Calculated properties

When KAgZrTeSeS in P21/m is calculated with r2SCAN+rVV10, the ΔHf is -1.22 eV per atom.
When cubic perovskite KMgH3 is calculated with r²SCAN, the ΔHf is -0.36 eV per atom.
When K4OBrI in I4mm is calculated with r²SCAN, the ΔHf is -1.65 eV per atom.
We ran r2SCAN+rVV10 on CsSeS in P-1 and found that its ΔHf is -0.82 eV per atom.
When rock-salt ZrN in Fm-3m is calculated with revPBE, the ΔHf is -1.57 eV per atom. As measured, it has a formation enthalpy of -368.4 kJ/mol (B1).
When Ca2Ge in Fm-3m is calculated with PBEsol, the ΔHf is -0.62 eV per atom.
We ran r²SCAN on Rb2CuSb in Cmcm and found that its ΔHf is -0.39 eV per atom.
We ran r²SCAN on InTi3N2 in P63/mmc and found that its ΔHf is -1.45 eV per atom.
When Mg4ZnO5 in R3m is calculated with vdW-DF-cx (remark: doubtful: it includes the strain energy of another functional's geometry), the ΔHf is -2.51 eV per atom.
When Sr2AuAs in Fm-3m is calculated with r2SCAN+rVV10, the ΔHf is -1.10 eV per atom.
We ran PET-OMat-S (machine-learned potential) on Pb3CdSe4 in I4/mmm (I4mm atomic arrangement) and found that its ΔHf is -0.52 eV per atom.
We ran r²SCAN on a random alloy of Al2.5Bi1.5C3 in R-3m (remark: The cell didn't keep the structure that is given, since its atoms moved up to 2.0 Å from their sites and it was strained by 6%, so its values are those of a distorted form) and found that its ΔHf is 0.56 eV per atom.
When CrTi2Se4 in C2/m is calculated with r²SCAN, the ΔHf is -1.19 eV per atom.
When CdAlON in Pca21 is calculated with HSE06, the ΔHf is -1.32 eV per atom.
When HfRu2Se6 in C2/m is calculated with r2SCAN+rVV10, the ΔHf is -0.71 eV per atom.
When In2AlO4 in R-3m is calculated with r²SCAN, the ΔHf is -2.19 eV per atom.